Calculations on C7H6CuN4 (Cmcm) with r²SCAN+rVV10 yield a highest phonon frequency of 3229 cm-1, a mean phonon frequency of 1062 cm-1, a Debye temperature of the mean phonon frequency of 2038 K, a widest phonon gap of 1388 cm-1, a zero point energy of 197.6 meV/atom and an isochoric specific heat at 298 K of 0.807 J/(g K).

With r²SCAN+rVV10, we obtain for SnGe2Se3 (P2_1/m) a mean Bader charge (Sn) of 0.87 e, a mean Bader charge (Ge) of 0.61 e and a mean Bader charge (Se) of -0.69 e.

Calculations on Mg6Pd2Ga (Immm) with DFT-r2SCAN yield a width of hyperbolic range of 0.00 eV and a mean interband ε2 from 800 to 2500 nm of 60.

Calculations on ZnGa2O4 (Imma) (T/K = 600) with DFT-r2SCAN yield a lattice thermal conductivity (a) of 9.0 W/(m K), a lattice thermal conductivity (b) of 9.1 W/(m K) and a lattice thermal conductivity (c) of 8.4 W/(m K).

Calculations on Y2AlF9 (P-3m1) with DFT-r2SCAN yield a strongest infrared line of 578 cm-1, a strongest infrared line's intensity of 1281 km/mol, a total infrared intensity of 4421 km/mol and a highest polar longitudinal frequency of 694 cm-1.

With DFT-r2SCAN, we obtain for Nb5Co4P4 (I4/m) a plasma frequency of 2.24 eV, a rms Fermi velocity of 2.33 ×10⁵ m/s, a resistivity times mean free path of 25.0 ×10⁻¹⁶ Ω m², a lowest plasma frequency of 2.12 eV, a highest plasma frequency of 2.46 eV and a resistivity times mean free path along best axis of 20.2 ×10⁻¹⁶ Ω m².

Calculations on the (100) surface of Zn5S4Te (I-4) (13.0 Å film) with MACE-MPA-0 (machine-learned potential) yield a surface energy of 0.75 J/m².

Calculations on La3Au8Sn3 (Immm) with DFT-r2SCAN yield a reflectance (450 nm) of 55 %, a reflectance (550 nm) of 61 %, a reflectance (633 nm) of 67 % and a reflectance (650 nm) of 68 %.

Calculations on SrLaSbTe (R3m) with r²SCAN+rVV10 yield a shear modulus of 26.9 GPa, a Young's modulus of 67.1 GPa, a Poisson ratio of 0.25, a density of 5.46 g/cm³, a hydrostatic bulk modulus of 43.9 GPa and a universal anisotropy index of 0.99.

Calculations on amorphous Te0.51Ge0.26Si0.23 with r²SCAN+rVV10 (remark: a learned potential made the glass) yield a harmonic heat capacity (100 K) of 0.187 J/(g K), a harmonic heat capacity (150 K) of 0.221 J/(g K), a harmonic heat capacity (200 K) of 0.240 J/(g K), a harmonic heat capacity (250 K) of 0.251 J/(g K), a harmonic heat capacity (300 K) of 0.258 J/(g K) and a harmonic heat capacity (400 K) of 0.265 J/(g K).

Calculations on Ca3Pd8Ga (R3m) with DFT-r2SCAN yield a states at the Fermi level of 0.40 per eV per atom.

With vdW-DF-cx, we obtain for CrPt2Pd (P4/mmm) a magnetic moment of 0.65 μB per atom.

Calculations on YMg7Ni5 (Imm2) with DFT-r2SCAN yield a volume of 16.5 Å³ per atom.

Calculations on the (0001) surface of TbCrTeO6 (P-31c) (ending in half a plane of Tb over 3 O) with r²SCAN+U (remark: 4f moments left out) yield a moment within spheres of topmost atoms (Cr) of 2.31 μB.

With r²SCAN+rVV10, we obtain for La6Ge2SeS3 (C2/m) an electrons per atom (filled shells, La 5d) of 2.0, an electrons per atom (filled shells, La 4f) of 0.2, a band centre from the Fermi level (filled shells, La 4f) of -2.12 eV, an electrons per atom (filled shells, Ge 4s) of 1.3, a band centre from the Fermi level (filled shells, Ge 4s) of -7.56 eV and an electrons per atom (filled shells, Ge 4p) of 3.0.

Calculations on Ga2SiTe (I-42d) with r²SCAN+rVV10 yield a formation energy of -0.18 eV per atom.